We ran r²SCAN on Ba8Au2In (C2/m) and found that its N(EF) with SOC is 0.88 per eV per atom.
When Ba3Pb2(BO3)3Cl (C2221) is calculated with r²SCAN, the ∂Eg/∂p is -29.6 meV/GPa, the theoretical change in band gap per unit volumetric strain is 1.60 eV, the theoretical rate of change of the minimum vertical gap with the natural logarithm of volume is 1.60 eV and the bulk modulus under hydrostatic loading is 54.0 GPa.
When Cs3Ag2NpBr9 (P-3m1) is calculated with r2SCAN+rVV10, the E_above_hull is 29 meV atom⁻¹, the cohesion energy is 3.32 eV/atom, the theoretical density is 5.00 g/cm^3 and the heat of formation with spin-orbit effects included is -1.522 eV/atom.
We ran r²SCAN on Ti2CoPt2CuAl2 (P-4m2) (remark: not the ground state) and found that its average DOS within approximately ±0.2 eV of the Fermi level is 0.273 states/eV per atom, its electron spin polarization in an energy window around EF is 9.92 % and its largest atomic spin magnetic moment is 1.713 μ_B.
When CaLaAuGa (F-43m) is calculated with rSCAN (remark: doubtful: it includes the strain energy of another functional's geometry), the formation energy per atom is -0.7 eV/atom.
We ran PBEsol on Sc2Nb3VN6 (P63/mcm) and found that its max. atomic moment is 1.40 μ_B, its μ_0M_s is 0.19 T, its absolute value of the spin polarization at EF is 94 % and its E(lowest non-FM order) − E(FM) is 54 meV per magnetic atom.
When MgPd(110)/Ca3WO6(010) is calculated with r2SCAN+rVV10 (remark: this method failed a lab check: work of separation), the ideal work of separation (W_sep) is 1.37 J m⁻².
When a ScAl2F9(01-11) slab (P-3m1) (half a plane of F termination above F and ScAl2F6, from the bulk band edges) is calculated with r²SCAN, the E_vac − E_CBM is 3.9 eV.